First-principles data

formula & space group & method & screening parameter μ [Å⁻¹] \\
\hline
LiCdBS3 & #9 & a fit to the RPA's screening (on r²SCAN's bands) & 1.27 \\
AsSe2 & #5 & a fit to the RPA's screening (on r²SCAN's bands) & 1.16 \\